Computed values

LDA predicts that monoclinic Zr2TiSnS6Se2 (space group Cm) has a unit cell volume of 510.1 Å³, a number of formula units Z of 2 and a volume per atom of 21.25 Å³.
GGA-PBE predicts that monoclinic VFe5Sn2Ge2 (space group Cm) has a unit cell volume of 302.3 Å³ and a number of formula units Z of 2.